Compound  Symmetry  Theory  Result
Ag2CuAlF6  C2/m  r²SCAN shifted to the HSE06 gap  refractive index along a* (λ = 589 nm) 1.68; index of refraction along b at a wavelength of 589 nm 1.79; refractive index n_c at 589 nm 2.02
GaGeI  Cmcm  r²SCAN+rVV10 shifted to the HSE06 gap  n (E ∥ a, λ = 589 nm) 2.85; index of refraction along b at a wavelength of 589 nm 3.13; refractive index n_c at 589 nm 3.18